When NbMoS4 (space group R3m, no. 160) (2 + 2 superlattice) is calculated with HSE06+D3(BJ), the density of states within about 0.4 eV of the Fermi level is 0.300 states/eV per atom.
We ran vdW-DF-cx on Sc2NiZn (space group Cmmm) and found that its density of states within about 0.4 eV of the Fermi level is 0.708 states/eV per atom.
We ran PBEsol on Sc at the Ti position in NiAs-type titanium monoselenide (1 in 18) and found that its density of states within about 0.4 eV of the Fermi level is 0.620 states/eV per atom.
When Lu2Br5 (space group P2_1/m, no. 11) (-3% uniaxial strain along [010]) is calculated with rVV10 (remark: doubtful: the average over energy may be far from the value at the Fermi level itself, and can even change the other way), the density of states within about 0.4 eV of the Fermi level is 0.362 states/eV per atom.
We ran LDA on Nb2WMoSe8 (space group Pmm2) (+2.25% uniaxial strain along [100]) and found that its density of states within about 0.4 eV of the Fermi level is 0.425 states/eV per atom.
We ran r²SCAN+D3(BJ) on Br at the Se position in TaMoS3Se (space group R3m, no. 160) (1 in 4) and found that its density of states within about 0.4 eV of the Fermi level is 0.397 states/eV per atom.
We ran rSCAN on hexagonal hafnium diboride and found that its density of states within about 0.4 eV of the Fermi level is 0.093 states/eV per atom.
We ran optB88-vdW on a neutral Pd-on-In antisite in Pd5InGe (space group P4/mmm, no. 123) (28-atom cell) and found that its density of states within about 0.4 eV of the Fermi level is 0.479 states/eV per atom.
We ran AM05 on WMo2Co2 (space group I4mm, no. 107) and found that its density of states within about 0.4 eV of the Fermi level is 1.078 states/eV per atom, its spin polarisation near the Fermi level is -40.54 % and its largest spin moment on one atom is 0.958 μB.
When Y6Co4NiPd (space group I4/mmm, no. 139) (+2.4% uniaxial strain along [100]) is calculated with HSE06, the density of states within about 0.4 eV of the Fermi level is 0.470 states/eV per atom, the spin polarisation near the Fermi level is 13.05 %, the largest spin moment on one atom is 1.621 μB, the energy relative to the unstrained cell is 4.596 meV/atom and the uniaxial stress, positive in tension is 2.672 GPa.
We ran HSE06 on Li at the Ag position in Mg4La5Ag (space group P4/mmm, no. 123) (1 in 4) and found that its density of states within about 0.4 eV of the Fermi level is 0.857 states/eV per atom.
We ran rev-vdW-DF2 on Sc9Hf2Zr (space group Immm, no. 71) (-2.25% uniaxial strain along [010], other dimensions held) and found that its density of states within about 0.4 eV of the Fermi level is 1.534 states/eV per atom.
When Sb at the P position (site 3 of 5) in Mo8P5 (space group Pm, no. 6) (1 in 10) is calculated with GAM, the density of states within about 0.4 eV of the Fermi level is 0.638 states/eV per atom.
When a neutral Ta-on-Ni antisite in Ti2TaNi2Al5 (space group P4/mbm, no. 127) (40-atom cell) is calculated with r2SCAN, the density of states within about 0.4 eV of the Fermi level is 0.574 states/eV per atom.
We ran r²SCAN+SOC on Hf at the Y position in CrB-type yttrium monosilicide (1 in 16) and found that its density of states within about 0.4 eV of the Fermi level is 0.480 states/eV per atom.
We ran HSE06 on As at the Si position in Sc2Fe3Si (space group P6_3/mmc, no. 194) (1 in 6) and found that its density of states within about 0.4 eV of the Fermi level is 0.394 states/eV per atom, its spin polarisation near the Fermi level is -31.10 %, its net spin moment of the cell is 38.01 μB and its largest spin moment on one atom is 3.008 μB.
When Cd substituting for In in Yb2Pd2In (space group P4/mbm) (1 in 6) is calculated with HSEsol (remark: doubtful), the density of states within about 0.4 eV of the Fermi level is 0.378 states/eV per atom.
When a neutral Pd-on-Mg antisite in Mg2HfPd9 (space group P4/mmm) (48-atom cell) is calculated with HSE06, the density of states within about 0.4 eV of the Fermi level is 0.511 states/eV per atom.
When Pt at the Pd position (site 6 of 7) in Pd13B2 (space group P-1, no. 2) (1 in 26) is calculated with r²SCAN-L, the density of states within about 0.4 eV of the Fermi level is 1.014 states/eV per atom.
We ran v2-sregTM on Sc at the Zr position in CaZrP2 (space group R-3m, no. 166) (1 in 7) and found that its density of states within about 0.4 eV of the Fermi level is 0.196 states/eV per atom.
We ran HSE06 on YRhPt (space group Imma, no. 74) and found that its density of states within about 0.4 eV of the Fermi level is 0.606 states/eV per atom.
When the neutral Ti vacancy in TiTaNb3 (space group P-1, no. 2) (30-atom cell) is calculated with HSE06, the density of states within about 0.4 eV of the Fermi level is 1.086 states/eV per atom.
We ran PBEsol on Cl substituting for S in Sc4As2SeS (space group P2/m) (1 in 4) and found that its density of states within about 0.4 eV of the Fermi level is 0.420 states/eV per atom.
We ran PBEsol on CoAlGe (space group Pnma, no. 62) and found that its density of states within about 0.4 eV of the Fermi level is 0.534 states/eV per atom.
When HfV3Si2C6 (space group P3m1, no. 156) is calculated with SOGGA11, the density of states within about 0.4 eV of the Fermi level is 0.539 states/eV per atom.
We ran HSE06+D3(BJ) on Cl substituting for S in 1T-VS2 (space group P-3m1) (1 in 18) and found that its density of states within about 0.4 eV of the Fermi level is 0.118 states/eV per atom, its spin polarisation near the Fermi level is 89.47 %, its net spin moment of the cell is 10 μB and its largest spin moment on one atom is 1.428 μB.
We ran r2SCAN on Ag at the Cu position in Zr3NiCu2Al3 (space group P31m, no. 157) (1 in 6) and found that its density of states within about 0.4 eV of the Fermi level is 0.522 states/eV per atom.
We ran PBEsol on LaPd3Sn (space group Imma, no. 74) and found that its density of states within about 0.4 eV of the Fermi level is 0.547 states/eV per atom, its shear modulus (Hill average) is 30.39 GPa, its Young's modulus (Hill average) is 82.98 GPa, its highest zone-centre vibration of the computed cell is 230.9 cm⁻¹, its Poisson's ratio (Hill average) is 0.365 and its longitudinal speed of sound in a polycrystal is 3.870 km/s.
When Ag2ZnSi2 (space group C2/m, no. 12) is calculated with PBEsol, the density of states within about 0.4 eV of the Fermi level is 0.326 states/eV per atom.
When SrAg2GaSn (space group Imm2, no. 44) is calculated with HSE06, the density of states within about 0.4 eV of the Fermi level is 0.366 states/eV per atom.
We ran HSE06 on Ta6W5Ru (space group Immm, no. 71) and found that its density of states within about 0.4 eV of the Fermi level is 0.471 states/eV per atom.
When a neutral Mo-on-Ti antisite (6-fold site) in Ti2Mo2S7Te (space group P3m1) (36-atom cell) is calculated with r²SCAN+D3(BJ)-ATM, the density of states within about 0.4 eV of the Fermi level is 0.290 states/eV per atom, the spin polarisation near the Fermi level is 36.99 % and the largest spin moment on one atom is 0.759 μB.